We ran r²SCAN+rVV10 on Bi$_{4}$(O$_{2}$)F$_{10}$ (P-1) and found that its cell volume V is 212.5 Å³ and its number of formula units Z is 1. When B$_{2}$Se$_{3}$ (Cmc2$_{1}$) is calculated with DFT (r2SCAN), the unit cell volume is 348.1 Å³ and the number of atoms in the cell is 20.